Computed values

According to optB88-vdW, rhombohedral Bi2Te3 (R-3m) has a cell volume V (hexagonal axes) of 549.5 Å³, a number of atoms in the cell of 15 and a volume per atom of 36.64 Å³. At the LDA level, AlCuTe₂ (I4̄2d) shows a cell volume V (16 atoms) of 416.1 Å³.